DFT results

RbNi<sub>2</sub>AlO<sub>6</sub> (rubidium nickel aluminum oxide) (R-3, No. 148), Co<sub>Ni</sub> center by r2SCAN, against HSE06's band edges -> donor ionisation energy (E<sub>C</sub> − E<sub>D</sub>) 2.35 eV, acceptor ionization energy 2.50 eV, depth of the defect's deepest level from the nearer band edge 0.92 eV, acceptor PL peak energy 2.12 eV, classical energy barrier to non-radiative capture at the defect 4.88 eV
1T-PtSe<sub>2</sub> (P-3m1, No. 164), [11-20], [0001] shear strain component = +0.75% by r2SCAN+D3(BJ) -> lowest optical-branch frequency at the BZ center (negative for an imaginary mode) 176.7 cm-1
CdPbSSe (P-6m2) by rVV10 -> ΔE<sub>f</sub> -0.56 eV atom⁻¹
Ti<sub>3</sub>Ge<sub>2</sub>N<sub>2</sub> (P6<sub>3</sub>/mmc, No. 194) by DFT-r2SCAN -> magnetic moment per atom 0.00 μB/atom
Mg<sub>3</sub>Zn<sub>5</sub>Ga<sub>2</sub> intermetallic (C2/c, No. 15) by DFT-r2SCAN -> Im ε<sub>inter</sub> at ħω = 3 eV 8.8, Im ε<sub>inter</sub> at ħω = 5 eV 1.7
Ba<sub>4</sub>CaSe<sub>5</sub> (barium calcium selenide) (R-3m, No. 166) by r2SCAN+rVV10 -> electron occupation of the 5p subshell per barium atom 6.0, occupied Ba 5p band center relative to the valence band maximum -11.98 eV, electron occupation of the 4p subshell per selenium atom 5.5, occupied Se 4p band center relative to the valence band maximum -1.01 eV
I41/amd Sn(101) on Fm-3m HfB12(111), fit 2 by r2SCAN+rVV10 -> minimum atom–atom distance between film and substrate 2.31 angstrom, work function difference (Sn minus HfB<sub>12</sub>) -1.70 eV
Ba2Bi2O5 (P21/c), holes by HSE06 with spin–orbit coupling -> Seebeck coefficient α for a doping density of 1e+18/cm³ at 300 K 578 μV/K, Seebeck coefficient α for a doping density of 1e+19/cm³ at 300 K 382 μV/K, Seebeck coefficient α for a doping density of 1e+20/cm³ at 300 K 204 μV/K, Seebeck coefficient α for a doping density of 1e+21/cm³ at 300 K 83 μV/K